Computed values

compound  space group  system  theory  remark  result
SrGa2Al6  P4/mmm  -  r2SCAN  metallic, and in good metals electrons carry most of the heat  bulk over shear modulus 2.14; longitudinal sound speed 5.46 km/s; transverse sound speed 2.93 km/s; mean sound speed 3.27 km/s; Debye temperature 366 K; minimum lattice thermal conductivity 0.89 W/(m K)
ZnPdPt2O6  Cmmm  -  r2SCAN  -  electronic permittivity 9.06; ionic permittivity 4.58; refractive index 3.01; birefringence 0.201; reflectance below the gap 0.251; electronic polarisability 19.4 Å³ per formula unit
PdMn2Cr  P4/mmm, #123  -  r2SCAN  -  magnetic moment 0.00 μB per atom
VF4  Pnnm  -  r²SCAN+U+rVV10  -  hole mass (along c) 8.1 m_e
Hf2MgRb2O6  R-3, #148  -  r2SCAN  -  electron mass (in the ab plane) 0.50 m_e; electron mass (along c) 0.76 m_e
RuRh7Pt4  P-3m1  -  AM05  -  formation energy 0.00 eV per atom
Li3GaB2O6  P-1, #2  mobile electrons  HSE06 + SOC  -  Seebeck coefficient at 600 K (doping 1e+18 per cm³) -524 μV/K; Seebeck coefficient at 600 K (doping 1e+19 per cm³) -328 μV/K; Seebeck coefficient at 600 K (doping 1e+20 per cm³) -148 μV/K; Seebeck coefficient at 600 K (doping 1e+21 per cm³) -37 μV/K
P42/mnm MgF2(110) on R-3 ZnPtF6(11-20), lattice match 3  -  -  r²SCAN+rVV10  -  work of separation 0.535 J/m²; shortest distance across 1.93 Å; interface dipole 0.318 eV
SrCa2Fe6As6  C2/m  -  r2SCAN  -  states at the Fermi level 0.10 per eV per atom
Ga3In3Sb2P4  Cm, #8  +1.6% biaxial strain in the (001) plane, other dimensions held  r2SCAN  -  computed smallest direct gap 0.296 eV
Au3Rb3Sb2  R-3m, #166  -  r²SCAN+rVV10  -  bulk over shear modulus 2.33; longitudinal sound speed 2.24 km/s; transverse sound speed 1.17 km/s; mean sound speed 1.31 km/s; Debye temperature 122 K; minimum lattice thermal conductivity 0.25 W/(m K)
CuBiF6  R-3, #148  -  r2SCAN  -  bulk modulus 18 GPa
Rh2NiFe7Ta2  Cmm2, #35  close pair  PBEsol  -  density of states within about 0.4 eV of the Fermi level 1.071 states/eV per atom; spin polarisation near the Fermi level -7.52 %; net spin moment of the cell 23.7 μB; largest spin moment on one atom 1.972 μB; interaction energy of the pair (negative for attraction) 0.088 eV
SnAu5Sb2  P21/m, #11  -  r2SCAN  -  formation energy -0.01 eV per atom
Al4CuAg2  R3m, #160  -  EAM (force field)  doubtful: it relaxed to a cell whose proportions differ from the given one's by over 8%; without LO-TO splitting  highest zone-center phonon 282 cm⁻¹
baddeleyite (zirconia)  -  complex formed by a strontium-for-zirconium substitution and a fluorine-for-oxygen substitution  PBE0  the host may rearrange around F_O–Sr_Zr(+2); the host may rearrange around F_O–Sr_Zr(+1)  transition level above valence band (+2/+1) 0.82 eV